Computed values

crystal & symmetry & system & functional & remark & result \\
\hline
Y3FeGa3Sn2 & P-62m & - & DFT (r2SCAN) & - & states at the Fermi level per eV per atom of its element (Y 4d) 0.37; states at the Fermi level per eV per atom of its element (Fe 3d) 0.94; states at the Fermi level per eV per atom of its element (Ga 4s) 0.013; states at the Fermi level per eV per atom of its element (Ga 4p) 0.053; states at the Fermi level per eV per atom of its element (Sn 5s) 0.002; states at the Fermi level per eV per atom of its element (Sn 5p) 0.073 \\
ThLaTe₆ bilayer & - & - & r2SCAN+rVV10 & this method failed a lab check: work of separation & work of separation 0.369 J/m² \\
Sr2La2NiW2O12 & R-3m & - & DFT (r2SCAN) & - & density 7.426 g/cm³; mean distance to the nearest neighbour 2.069 Å; lattice constant a 5.567 Å; lattice constant c 26.78 Å; mean distance from the Ni site to its 6 nearest neighbours 2.007 Å \\
Ti3SiC2 & P63/mmc & - & isotropic Eliashberg theory in PBEsol & - & superconducting temperature by isotropic Eliashberg theory 0.0 K \\
ZnPbLi₂O₄ & P2/m, monoclinic & - & hybrid DFT (HSE06) & - & calculated least direct gap 2.60 eV; calculated band gap with spin-orbit coupling 2.63 eV; calculated least direct gap with spin-orbit coupling 2.63 eV \\
AlBeMgF₇ & P2₁/c, monoclinic & - & hybrid DFT (HSE06) & - & volume 15.8 Å³/atom \\
Ag₂MgSc & P4/mmm, tetragonal & - & DFT (r2SCAN) & - & quadrupole coupling size (Mg) 2.44 MHz; highest NQR line (Mg) 0.733 MHz; field gradient Vzz (Ag) -0.45 ×10²¹ V/m²; field gradient's asymmetry (Ag) 0.00 \\
Ni₄W & I4/m, tetragonal & - & HISS & - & density of states within about 0.2 eV of the Fermi level 0.456 states/eV per atom \\
KBa₂O₅P & I4/mcm, tetragonal & - & r2SCAN+U ΔSCF, scaled to measurement & - & estimated energy of Ce³⁺'s lowest 4f-5d absorption 2.85 eV \\
Se₀.₅₁Te₀.₃₁Sb₀.₁₈ glass & - & - & r2SCAN+rVV10 & a learned potential made the glass; this method failed its lab check; its conductivities tend to be low & Allen-Feldman thermal conductivity at 300 K 0.154 W/(m K); thermal diffusivity at 300 K 0.123 mm²/s \\
In₂Sr₃As₄(110) slab & C2/m, monoclinic & film thickness 12.1 Å & DFT (PBEsol) & - & surface electron affinity 2.91 eV \\
Ti₂Ta₂GeSi & P4mm, tetragonal & lattice fixed to that of Zr₂Ti₂GeSi & DFT (r2SCAN) & - & lowest optical phonon at the zone centre (negative if imaginary) -33.11 cm⁻¹ \\
TiMgYS₄ & Imma, orthorhombic & - & DFT (r2SCAN) & - & field gradient Vzz (Ti) -6.07 ×10²¹ V/m²; field gradient's asymmetry (Ti) 0.61; quadrupole coupling size (Ti) 36.2 MHz; highest NQR line (Ti) 7.46 MHz \\
C₂₀H₂₆N₁₀O₁₄ & P1̄, triclinic & - & hybrid DFT (HSE06) & - & calculated band gap 2.94 eV \\
SnV₄Nb & F4̄3m, cubic & - & DFT (r2SCAN) & - & states at the Fermi level 1.43 per eV per atom \\
MgY₃Ca₃Te₈ & R3̄m, rhombohedral & - & r2SCAN+rVV10 & - & states at the Fermi level per eV per atom of its element (Ca 3d) 0.25; states at the Fermi level per eV per atom of its element (Y 4d) 0.73; states at the Fermi level per eV per atom of its element (Te 5s) 0.001; states at the Fermi level per eV per atom of its element (Te 5p) 0.029 \\